Simulation summary

We ran r2SCAN+U on InTaVO₆ in No. 15 and found that its distance to the convex hull is 55 meV per atom, its mass per unit volume is 7.11 g/cm3 and its formation energy with SOC is -2.585 eV atom⁻¹.